melt-quenched amorphous In-Al-Zn-Sn-O (cation ratio In:Al:Zn:Sn = 53:21:16:10)
functional: r2SCAN+rVV10
remark: a learned potential made the glass; this method failed its lab check; its conductivities tend to be low
vibrational thermal conductivity at 100 K in the Allen–Feldman model: 0.423 W/(m K)
vibrational thermal conductivity at 150 K in the Allen–Feldman model: 0.564 W/(m K)
vibrational thermal conductivity at 200 K in the Allen–Feldman model: 0.665 W/(m K)
vibrational thermal conductivity at 250 K in the Allen–Feldman model: 0.735 W/(m K)
vibrational thermal conductivity at 400 K in the Allen–Feldman model: 0.844 W/(m K)
vibrational thermal conductivity at 500 K in the Allen–Feldman model: 0.877 W/(m K)

O4SnZn2 [Cmmm, No. 65]
functional: MACE-MPA-0 (machine-learned potential)
lowest zone-centre optic mode frequency (negative when imaginary): 62.52 cm^-1

AuCuMgSn [F-43m, No. 216]
functional: HSE06
volume per atom: 17.9 A^3/atom

As3Mn3O12Sr [Imma, No. 74]
functional: r2SCAN+U
E above hull: 0.0 meV/atom
volumetric mass density: 4.35 g/cm³

KGeO(PO4) [Pna21], interstitial H, in the growth that favours it most
functional: r2SCAN with HSE06 band edges
formation energy at the VBM for charge state +1: -2.33 eV
formation energy at the VBM for charge state -1: 6.56 eV

Ca3GeO9Si2 [P-1, No. 2]
functional: r²SCAN
bulk elastic modulus: 96 GPa

TiSb2(112) (I4/mcm)/BP(111)A (F-43m) interface, lattice match 3
functional: r2SCAN+rVV10 with HSE06 band edges
remark: this method failed a lab check: a barrier's change between two metals on one substrate
ΦBn: 1.27 eV
ΦBp: 0.683 eV

MgSe2Zn [Pna21, No. 33], evaluated at temperature T = 300 K
functional: r2SCAN+rVV10
phonon frequency at 50% of cumulative κ_lat (grain size 100 nm): 56 cm^-1
phonon frequency at 90% of cumulative κ_lat (grain size 100 nm): 111 cm^-1

Ga4NiTm [Cmcm, No. 63]
functional: r²SCAN
Fermi-level density of states: 0.28 per eV per atom

AlMgTe4Tl [I-4, No. 82], lattice fixed to that of MgInAlTe4
functional: PET-OMAD-S (machine-learned potential)
bulk elastic modulus: 28 GPa

Bi2Te3(0001) (R-3m)/NdNbO4(22-1) (C2/c) junction, lattice match 2
functional: r2SCAN+rVV10 with HSE06 band edges
remark: 4f levels left out
Ev(Bi2Te3) - Ev(NdNbO4): 2.14 eV
Ec(Bi2Te3) - Ec(NdNbO4): -2.78 eV

MnMo2Nb3 [Cmmm, No. 65]
functional: r²SCAN
electric field gradient Vzz at Mn: -0.99 ×10²¹ V/m²
electric field gradient asymmetry η at the manganese nucleus: 0.03
magnitude of e²qQ/h at the Mn site: 7.90 MHz
highest ν_NQR(Mn): 2.37 MHz